Task: estimate the DFT (LDA) result for FeTaSe4 (#187) (remark: another spin order may be lower).
Answer: total spin moment 1.53 μB/formula unit

Q: What does HSEsol give for SrAg2ZrSe4 (#23)?
A: The magnetic moment per formula unit is 0.00 μB.

Q: What does DFT (r2SCAN) give for Ba2LaNbO6 (#12)?
A: The magnetic moment per formula unit is 0.00 μB.

Q: What does r2SCAN+U+rVV10 give for Rb2MnI5 (#107)?
A: The magnetic moment is 4.0 μB/formula unit.

Q: What does DFT (r2SCAN) give for Ru5Rh4 (#139)?
A: The magnetic moment per formula unit is 0.00 μB.

Q: What does DFT (r2SCAN) give for Y4NiGe8 (Pmm2)?
A: The magnetic moment per formula unit is 0.00 μB.

Task: estimate the DFT (r2SCAN) result for LiMgSc5V2N8 (#156).
Answer: total spin moment per formula unit 0.00 μB

Task: estimate the DFT (r2SCAN) result for Y2AlCoO6 (#187) (remark: not the ground state).
Answer: total magnetic moment per formula unit 4.0 μB

Task: estimate the DFT (r2SCAN) result for Nb4Au (#69).
Answer: net magnetic moment 0.00 μB per formula unit

Task: estimate the DFT (r2SCAN) result for TbNi3B2 (#191) (remark: 4f moments left out).
Answer: magnetic moment 0.00 μB per formula unit

Q: What does HISS give for Cu2Ge3O8 (#12) (remark: not the ground state)?
A: The net moment is 2.00 μB/formula unit.

Task: estimate the r2SCAN+U+rVV10 result for Mn3PdO8 (#166) (remark: the magnetic order is undecided).
Answer: total magnetic moment per formula unit 9.0 μB